First-principles data

Formula	Space group	Method	Result
zirconium monobromide	#156	r²SCAN+rVV10	volume of the conventional unit cell 99.48 Å³; number of atoms in the cell 4; volume per atom 24.87 Å³
Ga2Sb2Se3Te3	P2/m	rVV10	unit cell volume 286.0 Å³; number of formula units Z 1
Hf2 S3 Se3 Zr1	#8	PET-OMAD-S+D3(BJ) (machine-learned potential)	cell volume V 386.9 Å³; number of formula units Z 2
dimanganese nitride	#58	PET-OMat-S (machine-learned potential)	conventional cell volume 58.64 Å³; number of formula units Z 2
Bi1 Na1 O6 Sn2	#146	r²SCAN+D3(BJ)-ATM	conventional cell volume (hexagonal axes) 384.9 Å³; number of formula units Z 3
Mo1 Nb1 W6	#47	PET-OMat-S (machine-learned potential)	volume of the conventional unit cell 130.8 Å³; number of atoms in the cell 8
Ge1 Mg3 Pt3	#166	hybrid DFT (HSE06)	unit-cell volume (hexagonal axes) 360.1 Å³; number of formula units Z 3
CuMnSe2	I-42d	r²SCAN+rVV10	unit cell volume 349.8 Å³; number of formula units Z 4; volume per atom 21.86 Å³
Ag1 Ni6 Rh1	#123	DFT (PBEsol)	conventional cell volume 92.94 Å³; number of formula units Z 1; volume per atom 11.62 Å³
C2H6Cd	#14	rVV10	cell volume (Z = 4) 374.1 Å³
Heusler Co2MnSi	-	DFT (PBEsol)	volume of the unit cell (16 atoms) 171.9 Å³; volume per atom 10.74 Å³
As5 Ga6 In1 Sb2	#44	DFT (r2SCAN)	unit cell volume 705.8 Å³; number of atoms in the cell 28